Simulation summary

We ran r2SCAN on YTi4N6 (Cmcm) and found that its unit cell volume is 462.0 Å³ and its number of atoms in the cell is 44.
We ran HSEsol on Na3AuSe2 (R-3c) and found that its unit cell volume (hexagonal axes) is 917.6 Å³ and its number of formula units Z is 6.
We ran MACE-MPA-0 (machine-learned potential) on potassium yttrium hafnium oxide (KYHf2O6) (P4/mmm) and found that its unit cell volume (Z = 1) is 137.1 Å³.
We ran PET-MAD-S 1.6 (machine-learned potential) on Cu3PTe4 (I-42m) and found that its unit cell volume is 409.9 Å³ and its number of formula units Z is 2.
When ZnH2C4O4 (C2/c) is calculated with r2SCAN, the unit cell volume (44 atoms) is 479.6 Å³.
When antifluorite dipotassium monoxide (Fm-3m) is calculated with vdW-DF-cx, the unit cell volume (Z = 4) is 257.6 Å³.
When NiAlP (F-43m) is calculated with r2SCAN, the unit cell volume is 160.2 Å³ and the number of formula units Z is 4.
We ran PBE on cesium palladium chromium fluoride (CsPdCrF6) (I-4m2) and found that its unit cell volume (Z = 2) is 376.7 Å³.
We ran PBE on barium zirconium tin oxide (Ba4Zr3SnO12) (P4/mmm) and found that its unit cell volume is 299.6 Å³ and its number of formula units Z is 1.
We ran PBE on SnSi (Pmma) and found that its unit cell volume is 110.8 Å³ and its number of atoms in the cell is 4.
We ran GFN1-xTB (tight binding) on wurtzite gallium monophosphide and found that its unit cell volume (Z = 2) is 90.12 Å³.
When TaNb3N4 (Pmm2) is calculated with PBE, the unit cell volume is 88.13 Å³, the number of formula units Z is 1 and the volume per atom is 11.02 Å³.
We ran PBEsol on RbCl (rubidium chloride) (P6_3/mmc) and found that its unit cell volume (4 atoms) is 173.3 Å³ and its volume per atom is 43.33 Å³.
When PtAs2 (platinum diarsenide) (P-3m1) is calculated with PBE+D3(BJ), the unit cell volume is 54.23 Å³ and the number of atoms in the cell is 3.
We ran HSE06+D3(BJ) on hafnium niobium selenide (HfNb2Se6) (P-31m) and found that its unit cell volume is 188.3 Å³, its number of atoms in the cell is 9 and its volume per atom is 20.92 Å³.
We ran r2SCAN+rVV10 on LiLuOS (P4/nmm) and found that its unit cell volume (8 atoms) is 119.3 Å³ and its volume per atom is 14.91 Å³.